Simulation summary

Within r2SCAN meta-GGA, OsNa5O6 (#12) is found to have a hole mass (along b) of 3.5 m_e, a hole mass (at 6° from the normal to the bc plane) of 6.1 m_e and a hole mass (at 6° from c) of 24 m_e.
Mg on In's site next to Zn on In's site in bixbyite In2O3 (Ia-3) was studied in HSE06 hybrid DFT, where its metastable transition level above valence band (0/-1) equals 2.02 eV, its metastable transition level below conduction band (0/-1) equals 0.58 eV, its metastable transition level above valence band (-1/-2) equals 1.43 eV and its metastable transition level below conduction band (-1/-2) equals 1.17 eV.
Within r2SCAN + SOC, RhCaF5 (#15) (remark: The undoped crystal's own electrons and holes change the coefficient by 10 μV/K or more up to 10¹⁹ per cm³ at 900 K, and the second set's often at heavier doping and lower temperature too. Those values, of which some even have their sign reversed, hang on the gap, and on giving electrons and holes the same relaxation time. r2SCAN usually makes a gap too narrow. HSE06 gives these bands a gap of 3.11 eV; The holes are so heavy that they may hop rather than move in bands, which the calculation assumes) is found to have a undoped carriers of each sign (600 K) of 7.6e+15 per cm³ and a undoped carriers of each sign (900 K) of 7.3e+17 per cm³.
Within r2SCAN meta-GGA, ZrSc (#59) is found to have a mean interband ε2 from 800 to 2500 nm of 34.
Within DFT (PBEsol), CaPd4Sn2 (I4/mcm) is found to have a lowest optical phonon at the zone centre (negative if imaginary) of 42.73 cm⁻¹.
Fe2CaBr8 (#12) was studied in r2SCAN+U+rVV10, where its mean electron effective mass equals 11.00 m_e.
Hg4Ti2Hf2MgB4 (#164) was studied in DFT (PBEsol), where its volume equals 15.0 Å³/atom.
Within HSE06 hybrid DFT, a Ca monovacancy in TiSc2CaO6 (#146) is found to have a transition level above valence band (+4/+3) of 0.83 eV and a transition level below conduction band (+4/+3) of 4.37 eV.
HgS (#194) was studied in MS0 (remark: doubtful: it relaxed to a cell whose proportions differ from the given one's by over 8%), where its theoretical band gap equals 0.00 eV. Measurements on HgS (cinnabar (alpha), P3121) find a band gap of 2.1 eV (direct).
Within r2SCAN meta-GGA, ZnPt2ScSr (#119) is found to have a plasma frequency of 3.85 eV, a rms Fermi velocity of 5.39 ×10⁵ m/s, a resistivity times mean free path of 19.3 ×10⁻¹⁶ Ω m², a lowest plasma frequency of 3.54 eV, a highest plasma frequency of 4.41 eV and a resistivity times mean free path along best axis of 15.5 ×10⁻¹⁶ Ω m².
Within r2SCAN + SOC, hole-type charge carriers in Al2PbS4 (#66) is found to have a Seebeck coefficient at 900 K (doping 1e+18 per cm³) of 769 μV/K, a Seebeck coefficient at 900 K (doping 1e+19 per cm³) of 571 μV/K, a Seebeck coefficient at 900 K (doping 1e+20 per cm³) of 373 μV/K and a Seebeck coefficient at 900 K (doping 1e+21 per cm³) of 182 μV/K.
Ti3SiB (#63) (under an applied pressure of 6 GPa) was studied in BEEF-vdW, where its theoretical band gap equals 0.00 eV.